Computed values

Crystal & Symmetry & Functional & Result \\
\hline
GaZr3N5 & Cmc21 & DFT-r2SCAN & volume of the conventional unit cell 897.8 Å³; number of formula units Z 8 \\
ZnGa$_{2}$Se$_{3}$Te & C2 & PET-OMat-S (machine-learned potential) & cell volume V (Z = 4) 749.4 Å³; volume per atom 26.76 Å³ \\
HfFeNiSi$_{2}$ & I$\bar{4}$m2 & optPBE-vdW & unit cell volume 136.8 Å³; number of formula units Z 2 \\
beryllium orthosilicate & I$\bar{4}$2d & DFT-r2SCAN & unit-cell volume (Z = 4) 227.1 Å³; volume per atom 8.110 Å³ \\
Sr$_{2}$Pt$_{2}$Cd & Immm & DFT-r2SCAN & volume of the unit cell 249.0 Å³; number of atoms in the cell 10 \\
CeMg$_{2}$H$_{7}$ & P4$_{1}$2$_{1}$2 & DFT-r2SCAN & unit cell volume (40 atoms) 372.0 Å³ \\
Rb$_{2}$AgH$_{3}$ & P2$_{1}$/c & DFT-r2SCAN & unit cell volume (Z = 8) 1113 Å³ \\
PbMn$_{2}$O$_{6}$ & P$\bar{3}$1m & r²SCAN+U & unit cell volume (Z = 1) 96.48 Å³ \\
Ti$_{8}$Al & I4/mmm & DFT-r2SCAN & volume of the conventional unit cell (18 atoms) 308.0 Å³; volume per atom 17.11 Å³ \\
Cu2GaScO4 & P-3m1 & DFT-r2SCAN & volume of the conventional unit cell 94.45 Å³; number of formula units Z 1 \\
NbS2Cl2 & C2/m & r²SCANh & volume of the conventional unit cell 460.2 Å³; number of atoms in the cell 20 \\
SnP2O7 & P21/c & DFT-r2SCAN & volume of the conventional unit cell (40 atoms) 547.2 Å³; volume per atom 13.68 Å³ \\
Tl2SbBi & R3m & PET-OMat-S (machine-learned potential) & unit cell volume (hexagonal axes) 493.0 Å³; number of formula units Z 3; volume per atom 41.08 Å³ \\
BeZnGe$_{2}$As$_{4}$ & I$\bar{4}$2m & WC & volume of the unit cell 336.0 Å³; number of atoms in the cell 16 \\
KLaZr2O6 & I-42m & MS2 & unit cell volume 276.7 Å³; number of atoms in the cell 20 \\
uranic oxide & P2/m & r²SCAN+rVV10 & cell volume 187.9 Å³; number of atoms in the cell 12 \\